Compound & Space group & Case & Theory & Remark & Electron effective mass m* [m0] \\
\hline
Tl₃Pr₂NdTe₆ & C2/m & - & r²SCAN+rVV10 & - & 0.57 \\
vanadium tetrafluoride (VF₄) & C2/m & - & r²SCAN+U+rVV10 & - & 24.00 \\
Sr2MgIrO6 & I4/m & - & r²SCAN & - & 0.97 \\
BaCuPaS₄ & P2₁/m & - & r²SCAN & - & 15.00 \\
FeScO3 & P63cm & - & r²SCAN+U & - & 6.60 \\
Li₃(TeO₃)(OH) & P2₁/m & - & r²SCAN+rVV10 & - & 1.90 \\
C₉H₁₀O₂ & P2₁ & - & r²SCAN+rVV10 & - & 3.50 \\
SrPb₂C₃O₉ & C2 & - & mBJ & - & 1.36 \\
RbMnI2Br & I4cm & - & r²SCAN+U+rVV10 & - & 1.10 \\
SrCaNH & R3m & - & GGA-PBEsol & - & 0.67 \\
CaHgO₂ & P6₃/mmc & - & LDA & - & 0.54 \\
Ba2SeF2 & Fddd & - & r²SCAN+rVV10 & - & 0.83 \\
YF3 & P63cm & - & r²SCAN & - & 7.50 \\
BaSr₂Cd₂O₅ & C2/m & - & GGA-PBEsol & - & 0.30 \\
MnTa₄Se₈ & F-43m & - & r²SCAN & - & 1.70 \\
tribromofluoromethane (CBr₃F) & Pnma & at 1.5 GPa & HSE06+D3(BJ) & doubtful & 2.75 \\